Zr2Pt2Bi (space group No. 127) | DFT-r2SCAN | plasma frequency: 4.32 eV | rms Fermi velocity: 5.29 ×10⁵ m/s | resistivity times mean free path: 14.7 ×10⁻¹⁶ Ω m² | lowest plasma frequency: 3.71 eV | highest plasma frequency: 5.33 eV | resistivity times mean free path along best axis: 10.7 ×10⁻¹⁶ Ω m²
amorphous Ge5S71Se24 | r2SCAN+rVV10 (remark: a learned potential made the glass; this method failed its lab check; its conductivities tend to be low) | Allen-Feldman thermal conductivity at 300 K: 0.135 W/(m K) | thermal diffusivity at 300 K: 0.104 mm²/s
VCoNiZn (space group No. 99) | DFT-r2SCAN | absorption of a small sphere in water (400 to 700 nm): 9.3 μm²/μm³ | absorption of a small sphere in water (700 to 1350 nm): 4.1 μm²/μm³
Pd8Ge2Se (space group C2/m) | DFT-r2SCAN | permittivity at 633 nm (ε1): -2.9 | permittivity at 633 nm (ε2): 19